Rb3Pb2Br3Cl4 [Imm2, #44] by r²SCAN+rVV10 -> average QTAIM charge of Rb 0.88 e, average QTAIM charge of Pb 1.24 e, average QTAIM charge of Br -0.69 e, average QTAIM charge of Cl -0.76 e
MnPt6In [P4/mmm, #123] by r²SCAN -> formation energy per atom -0.47 eV/atom